orthorhombic TbMnO3 by DFT (PBE) → ΔE_f -2.6 eV/atom